Calculated properties

At the r2SCAN level, Nb7B4C4 (#71) shows a vibrational free energy F_vib at T = 50 K of 77 meV atom⁻¹, a vibrational free energy F_vib at T = 100 K of 77 meV atom⁻¹, a vibrational free energy F_vib at T = 200 K of 70 meV atom⁻¹, a vibrational free energy F_vib at T = 298 K of 57 meV atom⁻¹, a vibrational free energy F_vib at T = 600 K of -16 meV atom⁻¹ and a vibrational free energy F_vib at T = 1000 K of -166 meV atom⁻¹. According to optB86b-vdW, Ga6In2Se7S (#156) has a directionally averaged hole effective mass (harmonic mean) of 0.243 mₑ. At the r2SCAN+U level, Cr2V4O13 (P21/c) shows a formation energy per atom of -2.4 eV atom⁻¹. At the r2SCAN level, a (12-3) slab of MoV8Ge (#10) shows a work function of 3.7 eV. At the r2SCAN level, Sn4InAg3Ca2 (#115) shows an interband imaginary permittivity ε″ at 0.5 eV of 28, an interband imaginary permittivity ε″ at 0.75 eV of 21, an interband imaginary permittivity ε″ at 1 eV of 17, an interband imaginary permittivity ε″ at 1.25 eV of 19, an interband imaginary permittivity ε″ at 1.5 eV of 23 and an interband imaginary permittivity ε″ at 2 eV of 20. According to r2SCAN, AlFePt2 (#47) has a Drude plasma frequency of 4.60 eV, an rms Fermi velocity ⟨v_F²⟩^(1/2) of 4.97 ×10⁵ m/s, a ρ0λ product of 13.3 ×10⁻¹⁶ Ω m², a minimum unscreened plasma frequency of 1.93 eV, a maximum plasma energy ħω_p of 6.07 eV and a product of resistivity and electron mean free path along the most favourable axis of 9.19 ×10⁻¹⁶ Ω m². According to HSE06, scheelite-type lithium gadolinium tetrafluoride has a theoretical minimum vertical gap between the valence and conduction bands of 9.99 eV. According to HSE06, Ba3Cu6Si2Ge (C2/m) has a theoretical energy gap of 0.0 eV.